Calculated properties

| formula | space group | method | result |
|---|---|---|---|
| orthorhombic Cu2 Ni1 Sn1 | Pmmn, no. 59 | DFT-PBEsol | unit cell volume (Z = 2) 106.1 Å³ |
| cubic Au1 Bi1 Sr1 | F-43m, no. 216 | DFT-HSE06 | conventional cell volume (Z = 4) 362.6 Å³ |
| monoclinic K1 Pb2 Rb1 S3 | Cm, no. 8 | HISS | unit-cell volume 465.7 Å³; number of formula units Z 2 |
| hexagonal Bi2 K1 | P6_3/mmc, no. 194 | DFT-r2SCAN | cell volume (Z = 4) 433.6 Å³ |
| RbAlS2 | Ama2 | DFT-HSE06 | conventional cell volume 518.5 Å³; number of atoms in the cell 16; volume per atom 32.41 Å³ |
| monoclinic Ca3 Mo1 O6 | P2_1/c, no. 14 | DFT-r2SCAN | volume of the conventional unit cell (20 atoms) 255.2 Å³; volume per atom 12.76 Å³ |
| orthorhombic Al1 As1 Ga1 In2 Sb3 | Pmm2, no. 25 | DFT (LDA) | cell volume V 234.9 Å³; number of formula units Z 1 |
| trigonal Ge2 Sn1 | P-3m1, no. 164 | DFT-PBE | unit cell volume (Z = 2) 167.6 Å³ |
| Hf2O | Pnnm | SevenNet-0 (machine-learned potential) | unit cell volume (Z = 2) 93.52 Å³; volume per atom 15.59 Å³ |
| orthorhombic N3 O3 Y5 | Pmm2, no. 25 | SevenNet-l3i5 (machine-learned potential) | volume of the unit cell 227.3 Å³; number of formula units Z 1 |
| CsCl-type ZrCo | - | DFT-PBE | conventional cell volume (2 atoms) 32.60 Å³ |
| rhombohedral S12 Te1 Y6 | R-3, no. 148 | DFT-r2SCAN | unit cell volume (hexagonal axes) 1363 Å³; number of atoms in the cell 57 |
| SnNb2O6 | C2/c | DFT-r2SCAN | unit cell volume 469.0 Å³; number of formula units Z 4 |
| trigonal Ge3 Mo4 S11 | P3, no. 143 | r²SCAN+rVV10 | unit cell volume 383.0 Å³; number of formula units Z 1; volume per atom 21.28 Å³ |
| monoclinic H2 O4 Rb2 Ti1 | C2/c, no. 15 | DFT-HSE06 | cell volume (Z = 4) 621.4 Å³; volume per atom 17.26 Å³ |
| orthorhombic Al1 Ga1 Ta1 Ti1 | Pmmm, no. 47 | rMS-RPBEl | cell volume V 64.34 Å³; number of formula units Z 1 |